compound  space group  system  method  hole mass (harmonic mean over directions) [m_e]
tetragonal Pb5S2SeTe2  No. 107  at a pressure of 2 GPa  LDA  0.207